cubic ZrAuCuZn in F-43m was studied in rMS-RPBEl, where its cell volume (16 atoms) equals 261.0 Å³.